Calculated properties

At the DFT-r2SCAN level, Cs3AuBr (Ama2) shows a polarised reflectance contrast ΔR at 633 nm of 2 points.

At the DFT-r2SCAN level, Mg3InO4 (Pm-3m) shows a polarised reflectance contrast ΔR at 633 nm of 0 points, an avg. imaginary dielectric constant from band-to-band transitions (800–2500 nm) of 0.3, an average 700–1350 nm optical absorption per particle volume for a small spherical nanoparticle in water of 34.5 μm² per μm³ and an average 400–700 nm optical absorption per particle volume for a small spherical nanoparticle in water of 19.4 μm² per μm³.